Calculated properties

According to r2SCAN meta-GGA, Co₂Si₂Zr (No. 139) has an electron-phonon coupling strength of 0.21, a relative contribution of the three lowest phonon branches to λ of 36 %, a SC transition temperature (Tc) of 0.00 K, a superconducting critical temperature T_c (anisotropic calculation) of 0.00 K, a γ (with electron-phonon mass enhancement) of 5.9 mJ/(K² mol of formula units) and a DOS at E_F summed over both spin channels of 0.41 per eV per atom.

At the r2SCAN meta-GGA level, hexagonal dinickel phosphide shows an electron-phonon coupling strength of 0.49, a relative contribution of the three lowest phonon branches to λ of 36 %, a SC transition temperature (Tc) of 0.99 K, a superconducting critical temperature T_c (anisotropic calculation) of 1.1 K, a McMillan T_c of 1.2 K and a Tc (Allen-Dynes) of 1.2 K.

At the PBEsol with spin–orbit coupling level, Sc3As2Te (I4/mmm) shows an electron-phonon coupling strength of 0.24, a relative contribution of the three lowest phonon branches to λ of 20 %, a SC transition temperature (Tc) of 0.00 K, a superconducting critical temperature T_c (anisotropic calculation) of 0.00 K, a γ (with electron-phonon mass enhancement) of 5.5 mJ/(K² mol of formula units) and a DOS at E_F summed over both spin channels of 0.31 per eV per atom.

According to r2SCAN meta-GGA, S₂Sc₃Si (No. 71) has an electron-phonon coupling strength of 0.23, a relative contribution of the three lowest phonon branches to λ of 16 %, a SC transition temperature (Tc) of 0.00 K, a superconducting critical temperature T_c (anisotropic calculation) of 0.00 K, a γ (with electron-phonon mass enhancement) of 5.0 mJ/(K² mol of formula units) and a DOS at E_F summed over both spin channels of 0.29 per eV per atom.